According to PBEsol+DMFT, Hf$_6$RhPb$_2$ [P$\bar{6}$2m, no. 189] has an electronic heat capacity coefficient γ of 16.209 mJ/(mol K²).